We ran LDA on MgSc3SnZr3 in Pm and found that its enthalpy of formation is -0.20 eV per atom.